Simulation summary

compound & space group & case & method & result \\
\hline
Sc$_{2}$VAl$_{3}$ & R-3m & - & DFT (r2SCAN) & optical dielectric constant (real part, 633 nm) 4.6; Im(ε) at 633 nm 23 \\
Ca$_{8}$Rh$_{2}$Ag & Cm & - & DFT (r2SCAN) & mean Ca Bader volume 19.7 Å3; mean Rh Bader volume 59.7 Å3; mean Ag Bader volume 57.0 Å3 \\
CdCl$_{2}$(0001) [R-3m] on a CuGaSe$_{2}$(101) [I-42d] substrate & - & - & r2SCAN+rVV10 & work per unit area to separate the interface into two free surfaces 0.166 J/m²; shortest film–substrate distance 3.40 Å; interface dipole barrier -0.0213 eV \\
palladium selenate (PdSeO$_{4}$) & C2/c & - & DFT (r2SCAN) & rms vibrational amplitude of palladium along a single axis at T = 298 K 0.108 Å; rms vibrational amplitude of selenium along a single axis at T = 298 K 0.105 Å; rms vibrational amplitude of oxygen along a single axis at T = 298 K 0.137 Å \\
KLa$_{12}$Sn$_{2}$VO$_{24}$ & R3 & - & hybrid DFT (HSE06) & computed E$_{gap}$ 1.60 eV \\
Pm$_{3}$OSF$_{5}$ & Pm & - & DFT (r2SCAN) & heat of formation -4.05 eV atom⁻¹ \\
Na$_{2}$CuMgBr$_{5}$ & Cmc2$_{1}$ & - & r2SCAN+rVV10 & average electron effective mass 0.30 m_0 \\
Ti$_{3}$V$_{2}$O$_{9}$ & C2/c & - & hybrid DFT (HSE06) & ion-clamped dielectric constant 5.91; refractive index 2.43; n$_{max}$ − n$_{min}$ 0.105; reflectivity below the band gap 0.174; clamped-ion polarisability 21.5 Å³ per formula unit \\
K6H5Cl & C2/m & - & DFT (r2SCAN) & heat of formation -0.60 eV atom⁻¹ \\
Rb4Sr2ZrNbO7N & P1 & - & r2SCAN+rVV10 & volumetric mass density 5.07 g/cc; energy above the convex hull of competing phases 55 meV atom⁻¹; crystal binding energy relative to isolated atoms 5.24 eV atom⁻¹ \\
MgGaO(BO3) & Pnma & at 600 K & DFT (r2SCAN) & frequency at 50% cumulative lattice thermal conductivity 83 cm⁻¹; frequency at 90% cumulative lattice thermal conductivity 315 cm⁻¹ \\
EuIr$_{2}$P$_{2}$ & P3$_{2}$21 & - & DFT (r2SCAN) & bulk modulus K 150 GPa \\